Calculated properties

MgZn₇S₇Se (P3m1), same cell size and shape as CdZn₇S₇Se
functional: HSE06
calculated E_g: 2.86 eV

ZrRhCuIn (F4̄3m)
functional: r2SCAN
calculated E_g: 0.00 eV

SrO (P4₂/mnm)
functional: B3LYP
calculated E_g: 4.04 eV
measured: SrO (phase not stated): band gap = 5.7 eV (indirect, approximate)

MnCoGe₂ (C2/m)
functional: r2SCAN
calculated E_g: 0.00 eV

Ag₄PbBi (F4̄3m)
functional: TM
calculated E_g: 0.00 eV

Na₄HgF₇ (Cm)
functional: HSE06
calculated E_g: 0.00 eV

Cs₂GaF₅ (Pnma)
functional: HSE06
calculated E_g: 8.19 eV

KLiAg₂Cl₆ (P1)
functional: HSE06
calculated E_g: 0.08 eV

K₃Na₂AlGe₂S₈ (P1̄)
functional: HSE06
calculated E_g: 3.75 eV

Cs₄HgP₂S₈ (P1̄)
functional: HSE06
calculated E_g: 3.30 eV

AlIrO₄ (I4₁md)
functional: HSE06
calculated E_g: 0.76 eV

Cd₃MnS₄ (P4̄3m)
functional: HSE06
calculated E_g: 2.34 eV

PdAuAgGa (I4̄m2)
functional: HSE06
calculated E_g: 0.00 eV

Nb5Si3 (P63/mcm)
functional: r2SCAN
calculated E_g: 0.00 eV
measured: Nb5Si3 (I4/mcm): band gap = 0 eV (metallic, no gap)

C13H22B2N2Zn (P-1)
functional: r²SCAN+rVV10
calculated E_g: 4.24 eV

AgInₓGa₁₋ₓSe₂ (x = 0.125) (I4̄2d), random solid solution
functional: HSE06
calculated E_g: 1.36 eV

NiAs-type IrSb
functional: HSE06
calculated E_g: 0.00 eV

Mn₂Hf₂CSi₂ (I4/mmm), (001)-layered antiferromagnetic order
functional: HSE06
calculated E_g: 0.00 eV

Si₃O₆Se (Cm)
functional: HSE06
calculated E_g: 2.05 eV

TaVO₅ (P1̄)
functional: r²SCAN+D3(BJ)
calculated E_g: 2.06 eV

GaVO₄ (C2/m)
functional: HSE06
calculated E_g: 3.71 eV

Mg2AlNbO6 (Fm-3m)
functional: r²SCANh
calculated E_g: 3.23 eV

ordered NbSe₁.₅S₀.₅ (P3̄m1)
functional: HSE06
calculated E_g: 0.00 eV

La₄PTe₂S (P2/m)
functional: HSE06
calculated E_g: 0.00 eV